Simulation summary

crystal; space group; method; result
Ti2AlCu; P4mm; DFT-PBEsol; conventional cell volume (4 atoms) 59.41 Å³
CaSrZr2O6; P4/mmm; rigid-ion Morse (force field); "conventional cell volume 142.1 Å³; number of atoms in the cell 10"
Sc3Ru2; P6_3/m; DFT-PBE; "conventional cell volume 199.4 Å³; number of formula units Z 2; volume per atom 19.94 Å³"
Ca2LaCu4O8; P2/c; DFT-r2SCAN; conventional cell volume (Z = 2) 381.0 Å³